Simulation summary

Crystal, Symmetry, Functional, Remark, Result
trigonal Nb₂Te, P-3m1, LDA, -, volume of the unit cell (Z = 3) 173.8 Å³
ZnMoO4, P21/c, PET-OMAD-S (machine-learned potential), doubtful: the cell may not be fully relaxed, volume of the unit cell 624.4 Å³; number of atoms in the cell 24
Fe7Ni5, P4/mmm, r2SCAN, -, volume of the unit cell (12 atoms) 135.5 Å³
trigonal Cr₂AgK₃O₈, P-3m1, PBE, -, volume of the unit cell (14 atoms) 234.4 Å³; volume per atom 16.74 Å³
CsK4, C2/m, r2SCAN, -, volume of the unit cell (10 atoms) 843.4 Å³
hexagonal TaVCN, P-6m2, MACE-MPA-0 (machine-learned potential), -, volume of the unit cell 46.65 Å³; number of atoms in the cell 4; volume per atom 11.66 Å³
monoclinic SnHfF₆, C2/m, r2SCAN, -, volume of the unit cell (16 atoms) 328.3 Å³; volume per atom 20.52 Å³
rhombohedral Au, R-3m, r2SCAN, -, "volume of the unit cell (hexagonal axes, 3 atoms) 52.62 Å³"
Rb2OsO4, I-42m, OFR2, -, volume of the unit cell (Z = 2) 336.5 Å³; volume per atom 24.03 Å³
ReB2-type OsB₂, -, HSE06+D3, -, volume of the unit cell 52.32 Å³; number of atoms in the cell 6
Ba4CuZn, P4/mmm, PET-OMat-S (machine-learned potential), -, volume of the unit cell 251.6 Å³; number of atoms in the cell 6
tetragonal GaZnPt, P4₂/mmc, MS2, -, volume of the unit cell (6 atoms) 101.6 Å³; volume per atom 16.93 Å³